First-principles data

[HSE06] BaSn(AsO₄)₂ (001) [C2/m], terminated by half a plane of Ba over O, from the bulk band edges: surface IP = 5.62 eV
[HSE06] KPb2Br5 [I4/mcm], (112) surface, ending in half a plane of Br over half a plane of K2Pb2, Br, half a plane of Br and Pb, from the bulk band edges: surface IP = 6.64 eV
[HSE06] Sr₂ScO₃F (100) [P4/nmm], terminated by Sr₂ScO₃F over Sr₂ScO₃F, from the bulk band edges: surface IP = 5.00 eV
[r2SCAN] Sr₂CdTeO₆ (010) [C2/m], 11.5-Å-thick slab: surface IP = 6.31 eV